crystal; symmetry; theory; result
ordered AlP0.5Sb0.5; P-4m2; PET-OMat-S (machine-learned potential); "unit cell volume 100.8 Å³; number of atoms in the cell 4"
Zr2VGe6; C222; hybrid DFT (HSE06); "unit cell volume (Z = 2) 300.8 Å³; volume per atom 16.71 Å³"
NbWS2Te2; P3m1; PBE+D3(BJ); "unit cell volume (Z = 1) 127.8 Å³; volume per atom 21.29 Å³"
LaYTi2O6; I-42m; DFT-PBEsol; unit cell volume (20 atoms) 231.1 Å³